Computed values

## monoclinic lutetium niobate (110) with a cubic tantalum nitride (100) overlayer
r²SCAN+rVV10 with HSE06 band edges results
remark: this method failed a lab check: a barrier's change between two metals on one substrate
electron barrier: 0.793 eV
hole barrier: 4.41 eV

## tetragonal Sr4P2O(001) with a 1T'-MoTe2(001) overlayer
r²SCAN+rVV10 with HSE06 band edges results
remark: this method failed a lab check: a barrier's change between two metals on one substrate
electron barrier: 1.55 eV
hole barrier: 0.36 eV

## Ni3Ge on top of 3C-SiC(110)
r²SCAN with HSE06 band edges results
remark: this method failed its lab check
electron barrier: 0.69 eV
hole barrier: 1.53 eV

## trigonal tin diselenide (0001) with a tetragonal tungsten disilicide (110) overlayer
r²SCAN+rVV10 with HSE06 band edges results
remark: this method failed a lab check: a barrier's change between two metals on one substrate
electron barrier: 0.05 eV
hole barrier: 1.22 eV